First-principles data

compound, space group, theory, result
Pt2PdMn, "P4/mmm, tetragonal", DFT-r2SCAN, unscreened plasma energy of free electrons 6.35 eV; least unscreened plasma energy over polarisations 5.90 eV; plasmonic quality −ε1/ε2 at 633 nm 0.15; sunlight absorbed by an opaque piece 34 %; daylight through a 10 nm film 17 %; width of hyperbolic range 0.00 eV
IrRh2W, "Amm2, orthorhombic", DFT-r2SCAN, unscreened plasma energy of free electrons 4.36 eV; least unscreened plasma energy over polarisations 4.16 eV; sunlight absorbed by an opaque piece 38 %; daylight through a 10 nm film 8 %; width of hyperbolic range 0.00 eV; mean interband ε2 from 800 to 2500 nm 39
ZnAu2SrSi, "I-4m2, tetragonal", DFT-r2SCAN, unscreened plasma energy of free electrons 4.86 eV; least unscreened plasma energy over polarisations 3.84 eV; lowest plasmon 12.24 eV; plasmonic quality −ε1/ε2 at 633 nm 0.12; sunlight absorbed by an opaque piece 38 %; daylight through a 10 nm film 18 %
La6CSe5, "C2/m, monoclinic", r2SCAN+rVV10, unscreened plasma energy of free electrons 3.64 eV; least unscreened plasma energy over polarisations 3.52 eV; lowest plasmon 1.65 eV; width of clear window above plasmon 0.00 eV; sunlight absorbed by an opaque piece 57 %; daylight through a 10 nm film 73 %
BaRh3Si2, P6/mmm, DFT-r2SCAN, unscreened plasma energy of free electrons 4.28 eV; least unscreened plasma energy over polarisations 2.37 eV; lowest plasmon 12.07 eV; plasmonic quality −ε1/ε2 at 633 nm 0.18; sunlight absorbed by an opaque piece 43 %; daylight through a 10 nm film 29 %
Ga2Nb2Ta, "P4/mbm, tetragonal", DFT-r2SCAN, unscreened plasma energy of free electrons 3.73 eV; least unscreened plasma energy over polarisations 3.05 eV; lowest plasmon 19.29 eV; sunlight absorbed by an opaque piece 46 %; daylight through a 10 nm film 25 %; width of hyperbolic range 0.00 eV
Bi3AuSr, "Pmn2_1, orthorhombic", r2SCAN+rVV10, unscreened plasma energy of free electrons 3.35 eV; least unscreened plasma energy over polarisations 3.03 eV; lowest plasmon 11.77 eV; plasmonic quality −ε1/ε2 at 633 nm 0.01; sunlight absorbed by an opaque piece 43 %; daylight through a 10 nm film 23 %
Ga4Pt3PdY2, "P-4m2, tetragonal", DFT-r2SCAN, unscreened plasma energy of free electrons 4.28 eV; least unscreened plasma energy over polarisations 2.63 eV; lowest plasmon 14.12 eV; plasmonic quality −ε1/ε2 at 633 nm 0.68; sunlight absorbed by an opaque piece 37 %; daylight through a 10 nm film 37 %
Al2PtY, "Cmcm, orthorhombic", DFT-r2SCAN, unscreened plasma energy of free electrons 4.06 eV; least unscreened plasma energy over polarisations 3.09 eV; lowest plasmon 15.44 eV; plasmonic quality −ε1/ε2 at 633 nm 0.06; sunlight absorbed by an opaque piece 45 %; daylight through a 10 nm film 23 %
Fe2CeGe2, "I4/mmm, tetragonal", DFT-r2SCAN, unscreened plasma energy of free electrons 2.29 eV; least unscreened plasma energy over polarisations 1.91 eV; lowest plasmon 16.01 eV; sunlight absorbed by an opaque piece 47 %; daylight through a 10 nm film 29 %; width of hyperbolic range 0.00 eV
AlCuPt2Y, "I-4m2, tetragonal", DFT-r2SCAN, unscreened plasma energy of free electrons 5.20 eV; least unscreened plasma energy over polarisations 5.02 eV; lowest plasmon 13.09 eV; plasmonic quality −ε1/ε2 at 633 nm 0.59; sunlight absorbed by an opaque piece 35 %; daylight through a 10 nm film 35 %
SrPdGa4, Pmma, DFT-r2SCAN, unscreened plasma energy of free electrons 4.59 eV; least unscreened plasma energy over polarisations 4.24 eV; lowest plasmon 13.44 eV; plasmonic quality −ε1/ε2 at 633 nm 0.24; sunlight absorbed by an opaque piece 36 %; daylight through a 10 nm film 16 %
PdCoLa4I2, "P2/m, monoclinic", r2SCAN+rVV10, unscreened plasma energy of free electrons 2.32 eV; least unscreened plasma energy over polarisations 0.75 eV; lowest plasmon 9.66 eV; sunlight absorbed by an opaque piece 57 %; daylight through a 10 nm film 43 %; width of hyperbolic range 0.31 eV
Au4Pd4Mn, "I4/mmm, tetragonal", DFT-r2SCAN, unscreened plasma energy of free electrons 6.37 eV; lowest plasmon 22.64 eV; plasmonic quality −ε1/ε2 at 633 nm 0.30; sunlight absorbed by an opaque piece 36 %; daylight through a 10 nm film 27 %; width of hyperbolic range 0.00 eV
AlVHf2, "P4/mmm, tetragonal", DFT-r2SCAN, unscreened plasma energy of free electrons 3.23 eV; least unscreened plasma energy over polarisations 2.87 eV; lowest plasmon 16.97 eV; sunlight absorbed by an opaque piece 47 %; daylight through a 10 nm film 18 %; width of hyperbolic range 0.00 eV
Bi2Au2Ba, "P4/nmm, tetragonal", r2SCAN+rVV10, unscreened plasma energy of free electrons 4.19 eV; least unscreened plasma energy over polarisations 2.39 eV; lowest plasmon 10.57 eV; plasmonic quality −ε1/ε2 at 633 nm 0.02; sunlight absorbed by an opaque piece 45 %; daylight through a 10 nm film 28 %
LiTeI4, "Cccm, orthorhombic", r2SCAN+rVV10, unscreened plasma energy of free electrons 4.12 eV; least unscreened plasma energy over polarisations 0.29 eV; lowest plasmon 3.46 eV; width of clear window above plasmon 0.00 eV; sunlight absorbed by an opaque piece 47 %
LaRh3PtB, P6/mmm, DFT-r2SCAN, unscreened plasma energy of free electrons 3.79 eV; least unscreened plasma energy over polarisations 3.10 eV; lowest plasmon 9.84 eV; sunlight absorbed by an opaque piece 39 %; daylight through a 10 nm film 19 %; width of hyperbolic range 0.00 eV
Co2Sc6Si, "Immm, orthorhombic", DFT-r2SCAN, unscreened plasma energy of free electrons 1.60 eV; least unscreened plasma energy over polarisations 1.14 eV; lowest plasmon 14.31 eV; sunlight absorbed by an opaque piece 44 %; daylight through a 10 nm film 22 %; width of hyperbolic range 0.00 eV
B2 cobalt monoaluminide, "Pm-3m, cubic", DFT-r2SCAN, unscreened plasma energy of free electrons 4.22 eV; sunlight absorbed by an opaque piece 49 %; daylight through a 10 nm film 29 %; mean interband ε2 from 800 to 2500 nm 22
Rh5MnTi4, "P4/mmm, tetragonal", DFT-r2SCAN, unscreened plasma energy of free electrons 4.30 eV; least unscreened plasma energy over polarisations 2.26 eV; lowest plasmon 10.68 eV; sunlight absorbed by an opaque piece 45 %; daylight through a 10 nm film 25 %; width of hyperbolic range 0.00 eV
Rh4ZrLa2As3, "P-4m2, tetragonal", DFT-r2SCAN, unscreened plasma energy of free electrons 1.84 eV; least unscreened plasma energy over polarisations 1.62 eV; lowest plasmon 14.30 eV; sunlight absorbed by an opaque piece 52 %; daylight through a 10 nm film 27 %; width of hyperbolic range 0.00 eV
Sn2AuCuLa, "P4/nmm, tetragonal", DFT-r2SCAN, unscreened plasma energy of free electrons 4.24 eV; least unscreened plasma energy over polarisations 3.89 eV; lowest plasmon 12.01 eV; plasmonic quality −ε1/ε2 at 633 nm 0.14; sunlight absorbed by an opaque piece 40 %; daylight through a 10 nm film 23 %
La5N4F, "Immm, orthorhombic", DFT-r2SCAN, unscreened plasma energy of free electrons 3.89 eV; least unscreened plasma energy over polarisations 3.02 eV; lowest plasmon 1.66 eV; width of clear window above plasmon 0.31 eV; sunlight absorbed by an opaque piece 55 %; daylight through a 10 nm film 84 %
Sc2Si, "P4/nmm, tetragonal", DFT-r2SCAN, unscreened plasma energy of free electrons 2.29 eV; lowest plasmon 15.09 eV; sunlight absorbed by an opaque piece 51 %; daylight through a 10 nm film 22 %; width of hyperbolic range 0.00 eV; mean interband ε2 from 800 to 2500 nm 19
IrRuNiV, "Pmmm, orthorhombic", DFT-r2SCAN, unscreened plasma energy of free electrons 5.38 eV; least unscreened plasma energy over polarisations 4.74 eV; plasmonic quality −ε1/ε2 at 633 nm 0.19; sunlight absorbed by an opaque piece 29 %; daylight through a 10 nm film 7 %; width of hyperbolic range 0.00 eV
Y4SbAs2Te, "P2/m, monoclinic", r2SCAN+rVV10, unscreened plasma energy of free electrons 3.59 eV; least unscreened plasma energy over polarisations 3.40 eV; lowest plasmon 0.99 eV; width of clear window above plasmon 0.08 eV; sunlight absorbed by an opaque piece 64 %; daylight through a 10 nm film 45 %
IrCoFe6, "Cmmm, orthorhombic", DFT-r2SCAN, unscreened plasma energy of free electrons 4.96 eV; least unscreened plasma energy over polarisations 4.76 eV; lowest plasmon 15.72 eV; plasmonic quality −ε1/ε2 at 633 nm 0.06; sunlight absorbed by an opaque piece 39 %; daylight through a 10 nm film 22 %
Ga12InMg3, "P4/mmm, tetragonal", DFT-r2SCAN, unscreened plasma energy of free electrons 8.53 eV; least unscreened plasma energy over polarisations 7.81 eV; lowest plasmon 13.41 eV; plasmonic quality −ε1/ε2 at 633 nm 2.4; sunlight absorbed by an opaque piece 10 %; daylight through a 10 nm film 10 %
Zn3Ni2Ca, "P6/mmm, hexagonal", DFT-r2SCAN, unscreened plasma energy of free electrons 4.62 eV; least unscreened plasma energy over polarisations 3.63 eV; lowest plasmon 12.52 eV; plasmonic quality −ε1/ε2 at 633 nm 0.43; sunlight absorbed by an opaque piece 35 %; daylight through a 10 nm film 33 %
BaPd4Si4, I4/m, DFT-r2SCAN, unscreened plasma energy of free electrons 1.96 eV; least unscreened plasma energy over polarisations 1.64 eV; lowest plasmon 12.23 eV; sunlight absorbed by an opaque piece 53 %; daylight through a 10 nm film 19 %; width of hyperbolic range 0.00 eV
MoNbHf, "Imma, orthorhombic", DFT-r2SCAN, unscreened plasma energy of free electrons 4.73 eV; least unscreened plasma energy over polarisations 4.50 eV; lowest plasmon 12.81 eV; sunlight absorbed by an opaque piece 36 %; daylight through a 10 nm film 11 %; width of hyperbolic range 0.00 eV